formula; symmetry; functional; remark; result
Yb4As2O; I4/mmm, #139; r²SCAN; -; magnetic moment 0.00 μB/formula unit
Mg2Ti3Pt23; P4mm, #99; r²SCAN; -; net moment 0.00 μB/formula unit
Cs2MnP2; Ibam, #72; r²SCAN; -; total magnetic moment per formula unit 3.0 μB
Na3TbHg2Pb2; Fmmm; r²SCAN; 4f moments left out; magnetic moment 0.00 μB/formula unit
MnFe2Ni3; Amm2; PBEsol; another spin order may be lower; net moment 9.07 μB per formula unit
CaCoAgSi2; I-4m2, #119; HSE06; another spin order may be lower; net magnetic moment per formula unit 1.95 μB
Li2Sn2Te3; R-3m, #166; r2SCANh; -; net moment per formula unit 0.00 μB
Sb3AsS4Br3Cl; P1, #1; r²SCAN; -; total spin moment per formula unit 0.00 μB
BaSr8Ca4; I4/m, #87; PBEsol; -; total spin moment 0.00 μB per formula unit
VTl2F4; I4/mmm; BEEF-vdW; other calculations of this phase find no net moment; magnetic moment 2.99 μB per formula unit
CdMnSe2; P3m1, #156; PBE+U; other calculations of this phase find no net moment; total magnetic moment per formula unit 5.0 μB
Lu2Y2Pu; R-3m, #166; PBE; -; total magnetic moment 0.00 μB/formula unit
NaMn3O6; Cmcm, #63; r2SCAN+U+rVV10; -; magnetic moment 0.00 μB per formula unit
TlSbO3; R-3, #148; optB86b-vdW; -; magnetic moment 0.00 μB per formula unit
Co2Au5Si; Pbam, #55; HSE06; another spin order may be lower; total spin moment 3.55 μB/formula unit
NaOH·H2O; Pna21; r²SCAN; -; net moment 0.00 μB/formula unit